PBE+D3(BJ) predicts that PtNbHfSe6 (P3m1) has a cell volume V of 197.8 Å³, a number of formula units Z of 1 and a volume per atom of 21.98 Å³.
r²SCAN predicts that chalcopyrite InCuSe2 has a conventional cell volume of 393.2 Å³ and a number of formula units Z of 4.